DFT results

crystal	symmetry	method	result
CaLaCrTiO6	Pc	r2SCAN+U	11 component of the elastic stiffness tensor in Voigt notation 328 GPa; 12 component of the elastic stiffness tensor in Voigt notation 135 GPa; 13 component of the elastic stiffness tensor in Voigt notation 130 GPa; 22 component of the elastic stiffness tensor in Voigt notation 304 GPa; 23 component of the elastic stiffness tensor in Voigt notation 111 GPa; 33 component of the elastic stiffness tensor in Voigt notation 335 GPa
Mg3TeSe2	Cc	r2SCAN+rVV10	46 component of the elastic stiffness tensor in Voigt notation -6.8 GPa